Crystal	Space group	Method	Distance to the next valence band [eV]
tetragonal Cd2GeTe4	#82	r2SCAN+rVV10	0.00